Simulation summary

r²SCAN with HSE06 band edges predicts that Va(Ag) in Na₃AgO₂ (Ibam) (growth conditions giving the lowest defect formation energy) (remark: further charges may be stable) has a defect formation energy of the 0 charge state for E_F at the valence band edge of 0.97 eV and a defect formation energy of the -1 charge state for E_F at the valence band edge of 1.83 eV.
r²SCAN+rVV10 gives TiSbS₄ (P2/m) an ω_p of 2.78 eV, a root mean square (RMS) electron velocity on the Fermi surface of 3.92 ×10⁵ m/s, an interconnect figure of merit ρλ of 29.6 ×10⁻¹⁶ Ω m², an ω_p,min of 0.65 eV, a ħω_p (max) of 4.06 eV and a resistivity scaling figure of merit ρλ for the best axis of 16.0 ×10⁻¹⁶ Ω m².
HSE06+SOC gives holes in the valence band of CdZn₃Se₄ (Amm2) a S (600 K, doping 1e+18 cm⁻³) of 592 uV/K, a S (600 K, doping 1e+19 cm⁻³) of 396 uV/K, a S (600 K, doping 1e+20 cm⁻³) of 215 uV/K and a S (600 K, doping 1e+21 cm⁻³) of 84 uV/K.
r2SCAN gives SrY₃Fe (Pm3̄m) a mean Bader effective charge Q_B of Sr of 1.02 e, a mean Bader effective charge Q_B of Y of 0.77 e and a mean Bader effective charge Q_B of Fe of -3.33 e.
r2SCAN gives La₂Ru₃Ge (R3̄m) a magnitude of C_Q(Ru) of 90.5 MHz, a highest Ru NQR frequency of 24.9 MHz, an electric field gradient V_zz at Ge of -6.85 ×10²¹ V/m², a quadrupole asymmetry parameter for germanium of 0.00, a magnitude of C_Q(Ge) of 32.5 MHz and a highest Ge NQR frequency of 5.41 MHz.
r²SCAN+rVV10 predicts that Mn₂Ir₃Ge (P3̄m1) (pressure: 6 GPa) has a magnetic moment per atom of 1.50 μB per atom.
HSE06+BSE gives YSF (Pnma) an exciton binding energy (lowest direct state) of 0.672 eV, a first bright exciton energy E_X of 3.721 eV and a BSE refractive index at 589 nm of 2.331.
BLYP gives Ti₄BC₃ (Cm) (remark: doubtful: it includes the strain energy of another functional's geometry) a formation energy of -0.51 eV atom⁻¹.
HSE06 gives CaAsO₂Cl (P2₁/m) a theoretical direct gap E_g^dir of 5.42 eV and a theoretical band gap in the presence of spin-orbit coupling of 4.79 eV.
WC gives Ba₂BiCl (R3̄m) a theoretical E_gap of 0.83 eV.
r2SCAN predicts that Ca₅Al₂Ge₂N₈ (Pbcn) has a magnitude of C_Q(Ge) of 52.6 MHz and a highest Ge NQR frequency of 8.34 MHz.
r2SCAN gives Y₃IrAl₃Si₂ (P6̄2m) a formation energy of -0.93 eV atom⁻¹.
r2SCAN predicts that RbZn₄P₃ (R3̄m) has a hole effective mass (harmonic mean over directions) of 0.253 m_e.
r2SCAN predicts that Fe2Pt3Cu2 (Cmmm) has a crystal density of 14.5 g/cm³.
HISS gives a free-standing 2D crystal of La₂GeI₂ (P3̄m1) (2-layer-thick film) a theoretical E_gap of 0.83 eV.
r2SCAN gives SrNiRhP₂ (I4̄m2) a reflectance at a wavelength of 450 nm of 34 %, a reflectance at a wavelength of 550 nm of 36 %, a reflectance at a wavelength of 633 nm of 46 % and a reflectance at a wavelength of 650 nm of 50 %.
r²SCAN+SOC predicts that AgGaGeSe₄ (I4̄) has an undoped thermopower at 900 K with ∇T along a of -676 uV/K and an undoped thermopower at 900 K with ∇T along c of -651 uV/K.
r2SCAN gives Ba₃Ag₄Al₄ (Cmcm) a ρλ along the worst axis of 58.4 ×10⁻¹⁶ Ω m².
r²SCAN+rVV10 gives beta-GaS an elastic compliance sum S11 + S12 at 0 K of 6.71 1/TPa, a compliance coefficient S13 (0 K) of -2.33 1/TPa and a compliance coefficient S33 (0 K) of 34.6 1/TPa.
r²SCAN with HSE06 band edges gives F(O) in BaNiO₂ (Cmcm) an unpaired electron count at charge 0 of 1 and an unpaired electron count at charge -1 of 0.00.
HSE06 gives S vacancy in Mg3HgS4 (P-43m) (remark: further charges may be stable) a (0/2+) CTL above the VBM of 1.63 eV and a (0/2+) CTL below the CBM of 1.35 eV.
r²SCAN+rVV10 predicts that Na₂ErYTe₄ (P2/m) has a ΔE(VB1–VB2) of 0.00 eV.
HSE06+SOC predicts that the interface of AlGaAs (Al fraction 0.9375) with AlAsP (P fraction 0.125), coherently strained to (001)-oriented GaAs has a conduction-band offset (AlAs₀.₈₇₅P₀.₁₂₅ minus Al₀.₉₃₇₅Ga₀.₀₆₂₅As) of -0.087 eV, a valence-band offset (Al₀.₉₃₇₅Ga₀.₀₆₂₅As minus AlAs₀.₈₇₅P₀.₁₂₅) of 0.092 eV, a theoretical energy gap of Al₀.₉₃₇₅Ga₀.₀₆₂₅As of 1.968 eV and a theoretical energy gap of AlAs₀.₈₇₅P₀.₁₂₅ of 1.974 eV.
HSE06 predicts that the (S(O)–Liᵢ) defect complex in low quartz (SiO₂) (remark: S_O–Li_i(+1) is lower with its parts further apart) has a binding energy E_b ((S(O)–Liᵢ)• from S(O)× + Liᵢ•, > 0 is attractive) of -0.51 eV.